Calculated properties

r²SCAN gives a Pt3Mn/amorphous ZrO2 stack (remark: a learned potential made the glass; this method failed a lab check: effective work function on HfO₂) an effective work function (EWF) of 4.952 eV.
r²SCAN gives a crystalline Mo3ZrN4/amorphous HfO2 stack, with 4.5 O/nm² at the interface (remark: a learned potential made the glass; this method failed its lab check) an effective work function (EWF) of 4.977 eV.
r²SCAN gives a Ba3Ir/amorphous HfO2 stack (remark: a learned potential made the glass; this method failed a lab check: effective work function on HfO₂) an effective work function (EWF) of 3.208 eV.